Calculated properties

1. YPdPtIn (space group P-6m2): DFT-r2SCAN unit cell volume 161.5 Å³, number of atoms in the cell 8, volume per atom 20.19 Å³